r2SCAN shifted to the HSE06 gap run on Ag3US4 (space group P2/c, No. 13) finished: calculated excess of the optical onset over the energy gap = 0.04 eV, E_onset (direct absorption, α = 10/μm) = 1.50 eV, optical absorption coefficient for vertical transitions at a wavelength of 589 nm = 28 per μm, ideal solar conversion efficiency of a 0.5 micron thick PV cell without phonon-assisted absorption = 29.7 %
LAK run on ordered In0.5Al0.5Sb (space group P-4m2, No. 115), -0.8% biaxial strain parallel to (001) finished: atomic volume = 33.7 Å³ per atom
r2SCAN+rVV10 run on platinum diselenide (space group R-3m, No. 166), temperature: 300 K finished: median group velocity of heat-carrying phonons along the direction of lowest thermal conductivity = 1.0 km s⁻¹, median lifetime of heat-carrying phonons along the direction of lowest thermal conductivity = 87 ps
HSE06 hybrid DFT run on GeSi3O8 (space group P3221), (10-10) surface, ending in half a plane of Si over 2 O, from the bulk band edges finished: surface ionization energy = 9.15 eV
HSE06+D3 run on LiSbS2 (space group R-3) finished: ΔE_f = -0.78 eV per atom
HSE06 + SOC run on Ca2AuN (space group Cmcm, No. 63) finished: undoped conductivity σ along lattice vector a divided by scattering time τ at 300 K = 66 ×10¹⁸ per Ω m s, undoped conductivity σ along lattice vector a divided by scattering time τ at 600 K = 95 ×10¹⁸ per Ω m s, undoped conductivity σ along lattice vector a divided by scattering time τ at 900 K = 130 ×10¹⁸ per Ω m s
r2SCAN+U run on Mn3(P2O7)2 (space group P-1, No. 2) finished: convex hull distance ΔE_hull = 54 meV/atom, density = 3.16 g cm⁻³
r2SCAN with HSE06 band edges run on Ta2O3(TeO3)2 (space group P21/c, No. 14), Ti_Ta, 4e (0.37, 0.0, 0.6), under optimal growth conditions for forming this defect finished: ΔE_f(q = 0) with the Fermi energy at the VBM = 1.82 eV, ΔE_f(q = -1) with the Fermi energy at the VBM = 2.87 eV, ΔE_f(q = -2) with the Fermi energy at the VBM = 7.33 eV
HSE06 hybrid DFT run on CuMnBiSe3 (001) (space group P21/m, No. 11), 16.5 Å thick film (remark: not the ground state) finished: maximum local spin moment = 4.585 Bohr magnetons
r2SCAN meta-GGA run on Sc2Pt (space group Pnma, No. 62) finished: calculated band gap E_g = 0.00 eV
GGA-PBEsol run on Sc4PdCu2Ga (space group R-3m, No. 166), +0.5% biaxial strain parallel to (11-20) finished: atomic volume = 17.3 Å³ per atom
r2SCAN+U and HSE06 run on cubic Cr3B7O13Br boracite (remark: signs depend on the cell's orientation) finished: piezoelectric strain coefficient d14 = 5.4 pC/N
r2SCAN meta-GGA run on Ba4HfRu3O12 (space group R-3m) finished: single-axis rms displacement u_rms (Ba, 0 K) = 0.038 angstrom, single-axis rms displacement u_rms (Hf, 0 K) = 0.027 angstrom, single-axis rms displacement u_rms (Ru, 0 K) = 0.030 angstrom, single-axis rms displacement u_rms (O, 0 K) = 0.059 angstrom
r2SCAN meta-GGA run on TiAu (001) (space group P4/mmm, No. 123), terminated by half a plane of Au, with Ti beneath finished: direction-averaged surface stress (tensile positive) = 1.2 N/m
r2SCAN meta-GGA run on yttrium ruthenate pyrochlore finished: K/μ = 2.16, longitudinal sound velocity = 7.34 km s⁻¹, shear-wave speed c_s = 3.93 km s⁻¹, Debye-averaged speed of sound = 4.39 km s⁻¹, Debye temperature (Θ_D) = 573 K, minimum lattice thermal conductivity κ_min = 1.6 W/(m K)
r2SCAN meta-GGA run on La2Ni4CuB4 (space group C2/m, No. 12) finished: electric field gradient (EFG) V_zz at lanthanum nuclei = -7.02 ×10²¹ V/m², asymmetry parameter η of the La EFG tensor = 0.28, magnitude of e²qQ/h at the La site = 35.0 MHz, max. NQR freq. (La) = 7.43 MHz, electric field gradient (EFG) V_zz at nickel nuclei = -2.81 ×10²¹ V/m², asymmetry parameter η of the Ni EFG tensor = 0.09